First-principles data

r2SCAN+rVV10 gives chalcopyrite In0.5Al0.5As (space group I-42d, #122) an energy of formation of -0.48 eV/atom.

GGA-PBE predicts that W2N (space group R-3m, #166) has an energy of formation of -0.08 eV/atom. In the lab, W2N (face centred cubic, Fm-3m) shows a formation enthalpy of -71 kJ/mol.

GGA-PBEsol predicts that TaNb2 (space group Fd-3m, #227) has an energy of formation of 0.12 eV/atom.

GGA-PBEsol gives V3Si2 (space group P4/mbm, #127) an energy of formation of -0.55 eV/atom.